Cs2InCl5 in I4mm was studied in evGW0@r2SCAN, where its calculated largest energy gap near the Fermi level equals 6.799 eV and its calculated energy gap between occupied and unoccupied states equals 6.799 eV.
Within LDA, perovskite YGaO3 in #62 is found to have a calculated largest energy gap near the Fermi level of 3.896 eV and a calculated energy gap between occupied and unoccupied states of 3.896 eV.